[r²SCAN] AuGeSi (Pmm2): permittivity at 633 nm (ε1) = 5.5, permittivity at 633 nm (ε2) = 11
[r²SCAN] Cu₂RhLa₂ (C2/m, No. 12): permittivity at 633 nm (ε1) = -0.78, permittivity at 633 nm (ε2) = 19
[r²SCAN] ZnPtLa (P6̄m2, No. 187): permittivity at 633 nm (ε1) = -9.8, permittivity at 633 nm (ε2) = 11
[r²SCAN] Ir₆MgSc₅ (Immm, No. 71): permittivity at 633 nm (ε1) = -9.6, permittivity at 633 nm (ε2) = 14